With r²SCAN, we obtain for HfIrNi2 (P4/mmm) a N(EF) with SOC of 0.67 per eV per atom and a cohesive energy including spin-orbit coupling of 6.00 eV atom⁻¹.
With r²SCAN, we obtain for Rh4TaTi5 (P4/mmm) a N(EF) with SOC of 0.92 per eV per atom and a cohesive energy including spin-orbit coupling of 5.83 eV atom⁻¹.